Within r²SCAN+rVV10, lanthanum monoselenide (100) (Fm-3m) deposited on gold (100) (Fm-3m) is found to have an interface separation energy of 1.91 J m-2, a shortest interfacial contact distance of 2.91 Å and a work function of LaSe minus that of Au of -2.81 eV. potassium zinc fluoride (100) (Pm-3m) deposited on barium magnesium tungstate (100) (Fm-3m) was studied in r²SCAN+rVV10, where its interface separation energy equals 2.17 J m-2, its shortest interfacial contact distance equals 1.90 Å and its interface dipole potential step ΔV equals 1.96 eV.